Q: What does r2SCAN meta-GGA give for KPdI3 [P2/m, No. 10]?
A: The volume is 44.3 Å³ per atom.

Task: estimate the r²SCAN+D4 result for Si5H6Cl8 [Cm, No. 8].
Answer: theoretical density 1.61 g/cm^3 and decomposition energy (negative if stable) 144 meV per atom